First-principles data

compound, symmetry, theory, result
rhombohedral Cd3CaCl8, R-3m, r2SCAN+rVV10, hole effective mass mh* in the (001) plane 4.5 m_0; hole mass parallel to the c-axis 1.6 m_0
orthorhombic CdCoAsO5H, Pnma, r2SCAN+U, mh* along b 1.2 m_0; mh* (∥ a) 49 m_0
Yb2Te2S2O13, P-1, r²SCAN, hole mass parallel to the c-axis 24 m_0; effective mass of holes at an angle of 24° to [1−10] 41 m_0
rhombohedral Np3URb3S8, R-3m, r2SCAN+rVV10, hole effective mass mh* in the (001) plane 0.87 m_0; hole mass parallel to the c-axis 25 m_0
C9H13ClCuN2O3, P21, r2SCAN+rVV10, hole effective mass along [10−1] 2.0 m_0
triclinic TiIn2RbBr6, P-1, r2SCAN+U+rVV10, hole effective mass at 5° from the a axis 1.0 m_0; effective mass of holes at an angle of 18° to [1−1−1] 2.4 m_0; effective mass of holes at an angle of 16° to [01−1] 4.5 m_0
rhombohedral Zn2BiSbO6, R3, r²SCAN, hole effective mass mh* in the (001) plane 1.8 m_0; hole mass parallel to the c-axis 1.3 m_0
monoclinic ThI2Cl2, C2/m, r2SCAN+rVV10, mh* along b 1.1 m_0; effective mass of holes at an angle of 25° to [10−1] 3.3 m_0; effective mass of holes at an angle of 4° to [101] 7.4 m_0
Ga3HfBr7, Cm, r2SCAN+rVV10, valence-band hole effective mass at an angle of 3° to c 0.62 m_0; mh* along b 3.3 m_0; hole effective mass at 3° from the a* axis 7.7 m_0
monoclinic Au2NiTlO6, C2/c, r2SCAN+U, mh* (3° from c*) 1.4 m_0; mh* along b 1.9 m_0; hole effective mass at 3° from the a axis 3.8 m_0
trigonal MnHgTeO6, P312, r2SCAN+U, hole effective mass mh* in the (001) plane 3.0 m_0; hole mass parallel to the c-axis 0.80 m_0
trigonal FeSn2C6N6, P-3, r2SCAN+rVV10, hole effective mass mh* in the (001) plane 3.7 m_0; hole mass parallel to the c-axis 1.9 m_0
triclinic RhKH2F8, P-1, r2SCAN+rVV10, hole effective mass along [110] 3.7 m_0
monoclinic ThCs2Br4Cl2, C2/m, r2SCAN+rVV10, mh* along b 1.5 m_0; valence-band hole effective mass at an angle of 6° to c 3.8 m_0; hole effective mass at 6° from the a* axis 17 m_0
triclinic FeGeF6, P-1, r2SCAN+U, mh* along b 22 m_0
trigonal RhLiKF6, P312, r²SCAN, hole effective mass mh* in the (001) plane 17 m_0; hole mass parallel to the c-axis 38 m_0
tetragonal CeCs2S2Cl2, I4/mmm, r2SCAN+rVV10, hole effective mass mh* in the (001) plane 0.47 m_0
orthorhombic MnZnBaTe3, Cmcm, r2SCAN+rVV10, mh* (∥ a) 0.34 m_0; mh* along b 1.9 m_0
orthorhombic AuCuRb2O4, Amm2, r²SCAN, mh* (∥ a) 0.91 m_0; hole mass parallel to the c-axis 19 m_0; mh* along b 19 m_0
tetragonal CdLiRbS2, I-4m2, r2SCAN+rVV10, hole effective mass mh* in the (001) plane 3.5 m_0; hole mass parallel to the c-axis 0.51 m_0
orthorhombic ZnSrOTe, P212121, r²SCAN, mh* (∥ a) 0.90 m_0; hole mass parallel to the c-axis 3.0 m_0; mh* along b 3.2 m_0
monoclinic TeSe2, P21, r2SCAN+rVV10, hole effective mass perpendicular to the bc plane 0.28 m_0; mh* along b 0.43 m_0; hole mass parallel to the c-axis 0.43 m_0
orthorhombic SnMgAsP, I212121, r2SCAN+rVV10, hole mass parallel to the c-axis 0.55 m_0; mh* (∥ a) 0.58 m_0; mh* along b 0.63 m_0
rhombohedral YOCl, R-3m, r2SCAN+rVV10, hole effective mass mh* in the (001) plane 3.6 m_0; hole mass parallel to the c-axis 1.8 m_0